First-principles data

Compound, Space group, Case, Method, Remark, Result
Th2Zn17-type Zn17Dy2, -, -, r2SCAN meta-GGA, -, second-order elastic constant C11 183 GPa; second-order elastic constant C12 59.0 GPa; second-order elastic constant C13 47.5 GPa; second-order elastic constant C33 194 GPa; second-order elastic constant C44 61.7 GPa; second-order elastic constant C14 -2.9 GPa
C8H21NO4S, P-1, -, r2SCAN+rVV10, -, hole effective mass m_h* at 8° from [100] 4.2 m₀; effective mass of holes at 23° to the b-axis 18 m₀
Ga3Cr4Sc2N3, C2/c, -, r2SCAN meta-GGA, -, E_hull 99 meV per atom; cohesion energy 4.58 eV atom⁻¹; mass per unit volume 5.95 g cm⁻³
Co2Rh, Fd-3m, "iridium substituting for rhodium, 1 in 8", DFT-LDA, "doubtful: the average over energy may be far from the value at the Fermi level itself, and can even change the other way", spin polarization P close to the Fermi level -46.31 %
Sn2Rh3Sr, P6mm, -, PBEsol+DMFT, -, highest long-lived on-site d-electron moment in the paramagnetic (PM) phase 0.017 μB; largest instantaneous d-shell magnetic moment 1.105 μB; effective mass enhancement 1.106
C18H19BrO2, P21, -, r2SCAN+rVV10, -, average Bader volume per C atom 8.8 Å3; average Bader volume per H atom 6.5 Å3; average Bader volume per O atom 15.9 Å3; average Bader volume per Br atom 38.8 Å3
Ag2ZnSnTe4, I-4, (101) surface, r2SCAN meta-GGA, -, surface energy σ 0.28 J m⁻²
Al3Ni2Ru2Ti, Cm, "molybdenum substituting for titanium, 1 in 4", DFT (PBEsol), doubtful: it relaxed to a cell whose proportions differ from the given one's by over 8%, DOS near E_F (about ±0.4 eV) 0.540 states/eV per atom
Ca(ClO2)2, Ccce, -, r2SCAN+rVV10, -, "m_h* along a 2.4 m₀; b-axis hole mass m_h,b 3.6 m₀; effective hole mass along the crystallographic c axis 17 m₀"
NiSb2O4, P42/mbc, (100) surface, r2SCAN+U, -, surface energy σ 0.49 J m⁻²
CoNi4Ir, P-1, -, r2SCAN meta-GGA, -, magnetization 1.01 T; degree of spin polarisation at the Fermi energy -67 %
ZrEuSe3, Pnma, -, HSE06 hybrid DFT, -, computed smallest valence-to-conduction band separation at the same k-point 0.59 eV
monolayer GaSe on MoSi2(110), -, -, r2SCAN+rVV10, -, energy per unit area to separate the interface into unrelaxed slabs 0.563 J m⁻²; interlayer spacing at the contact 2.936 Å; work function Φ of the contact 4.177 eV; vacuum level with the sheet relative to that without it -0.239 eV
Al2GaMgSr, Imm2, -, r2SCAN meta-GGA, -, bulk modulus B 53 GPa
YBaTe2F, P4/mmm, on the lattice of BaYSe2F, r2SCAN meta-GGA, -, average nearest-neighbor distance 2.696 Å; average Te-site bond length (2 nearest neighbors) 2.792 Å
Mg6ZnBi, Amm2, -, r2SCAN meta-GGA, -, average Bader volume per Mg atom 11.3 Å3; average Bader volume per Zn atom 37.2 Å3; average Bader volume per Bi atom 49.6 Å3
In2Ti, P4/mmm, -, r2SCAN meta-GGA, -, 3d orbital population per Ti atom (occupied states) 2.9; Ti 3d-band center vs. E_F (occupied states) -1.45 eV; 5s orbital population per In atom (occupied states) 1.1; In 5s-band center vs. E_F (occupied states) -5.75 eV; 5p orbital population per In atom (occupied states) 2.2; In 5p-band center vs. E_F (occupied states) -2.91 eV
ZnSn4, C2/c, "neutral Ar interstitial, 30-atom cell", DFT (PBEsol), "doubtful: the cells may differ in a second way, such as a distortion that only some of them made, so their differences needn't come from the stated change", DOS near E_F (about ±0.4 eV) 0.454 states/eV per atom
In7PtGeO8, F-43m, -, r2SCAN meta-GGA, -, modulus of rigidity (G) 53.2 GPa; E 140 GPa; Poisson's ratio (μ) 0.31; mass per unit volume 7.47 g cm⁻³; modulus of hydrostatic compression 125 GPa; universal elastic anisotropy (A_U) 0.38
Fe3RhPd2, Cmmm, -, r2SCAN + SOC, -, total spin magnetisation (μ₀M_spin) 1.61 T
V5TiC4, P4/m, -, GFN1-xTB (tight binding), -, frequency of the lowest Γ-point optical mode (negative values denote imaginary frequencies) 108.2 cm^-1
TiS2 (titanium disulphide), P63mc, "sheet, 1 layer", rVV10, -, cleavage energy 0.40 J m⁻²
Al8AuPt3, Pm-3m, -, EAM (force field), -, frequency of the lowest Γ-point optical mode (negative values denote imaginary frequencies) -46.83 cm^-1
NiRhAl2, Pmma, -, r2SCAN meta-GGA, -, maximum ρλ over the transport axes 14.4 ×10⁻¹⁶ Ω m²
K2LiTa6O24P3, P1, -, r2SCAN meta-GGA, -, depth of the electron polaron state below the conduction band minimum 1.09 eV; self-trapping energy E_ST for electrons 0.18 eV
Bi3AuCu2Mg6, Immm, -, BEEF-vdW, -, atomic volume 23.0 A^3/atom
Ga2Se2Te, I41md, -, DFT (PBEsol), -, enthalpy of formation -0.47 eV atom⁻¹
ZnAuTi, P-3m1, on the lattice of TiRhZn, MS2, -, DOS near E_F (about ±0.2 eV) 0.503 states/eV per atom
beta-magnesium molybdate, -, -, r2SCAN meta-GGA, -, fixed-lattice el-ph contribution to dE_g/dT at 300 K -1.21 meV/K; explicit (electron-phonon) part of the zero-point shift of E_g -795 meV; electron-phonon renormalization of the band gap at 300 K (fixed lattice) -1003 meV
Ga2Nb2Ta, P4/mbm, -, r2SCAN meta-GGA, -, perceptual lightness L* 75; redness (a*) 1; b* coordinate in CIELAB colour space 2; chroma C* 2
Cs3V4O14Te2Cl, Pnnm, -, r2SCAN+U, -, atomic volume 19.0 A^3/atom
RaAg6F12, R-3m, -, HSE06 hybrid DFT, -, largest magnitude of the magnetisation integrated over one Ag-centred atomic sphere 0.52 μB; largest magnitude of the magnetisation integrated over one F-centred atomic sphere 0.13 μB